DFT results

When monoclinic Rb3CuMn2Cl9 (space group C2/m) is calculated with r2SCAN+U, the hole mass along an axis tilted 3° from [10−1] is 0.76 mₑ, the hole mass along an axis tilted 17° from [101] is 2.6 mₑ and the mh* along b is 4.8 mₑ. When monoclinic Li2FeV(PO4)2 (space group P21/m) is calculated with r2SCAN+U, the mh* along b is 9.5 mₑ.